[DFT-LDA] ordered W₀.₅Mo₀.₅O₃ in Amm2, #38, 2D slab, layer count 2: cleavage energy = 0.41 J/m²
[PET-MAD-S 1.6+D3(BJ) (machine-learned potential)] 2H-WSSe, 2D slab, layer count 3: cleavage energy = 0.49 J/m²